Calculated properties

* LiMgCl₂Br (P2₁/m): rVV10 volume of the conventional unit cell (10 atoms) 222.7 Å³
* MoCr₂₂C₆ (Fm3̄m): DFT (PBE) unit cell volume (Z = 4) 1187 Å³
* ScSeS (P1̄): DFT (PBEsol) unit cell volume (6 atoms) 120.8 Å³, volume per atom 20.14 Å³
* HfTiAsB (P63mc): PET-MAD-S 1.6 (machine-learned potential) volume of the conventional unit cell 124.2 Å³, number of atoms in the cell 8
* C₅H₄N₂Se₂ (P2₁/m): r²SCAN+D3(BJ) unit cell volume 306.5 Å³, number of formula units Z 2
* Mn₂Au (I4/mmm): MACE-MPA-0 (machine-learned potential) (remark: not the ground state) volume of the unit cell 91.43 Å³, number of atoms in the cell 6, volume per atom 15.24 Å³
* Si₂Te (Cmcm): rVV10 cell volume V (12 atoms) 316.9 Å³
* ZnSe (R3m): Stillinger-Weber (force field) cell volume V (hexagonal axes, Z = 12) 546.6 Å³
* V₃AlBi (R3m): r²SCAN+rVV10 volume of the unit cell (hexagonal axes) 2220 Å³, number of formula units Z 24
* TaMoRu₃Co₃ (P4mm): SevenNet-0 (machine-learned potential) volume of the conventional unit cell 106.5 Å³, number of atoms in the cell 8, volume per atom 13.31 Å³
* BaSrTe₂ (R3̄m): HSE06 hybrid DFT cell volume V (hexagonal axes) 486.3 Å³, number of formula units Z 3
* Ba5(AsO4)3S (P21/m): r2SCAN meta-GGA volume of the conventional unit cell 756.4 Å³, number of atoms in the cell 42, volume per atom 18.01 Å³